Simulation summary

We ran r²SCAN+DMFT at 600 K with a fixed double counting, paramagnetic on V3Mn2C4 (P-3m1, trigonal) (double counting: fixed, bands: r2scan, kelvin: 600) and found that its PM-state E_gap (DMFT) is 0.0 eV, its max. long-lived local moment m_z (DMFT, PM phase) is 1.14 Bohr magnetons and its max. local √⟨m_z²⟩ (DMFT) is 2.24 Bohr magnetons.

When NaTcBr5 (C2/c, monoclinic) is calculated with HSE06, the calculated bandgap energy is 1.7 eV.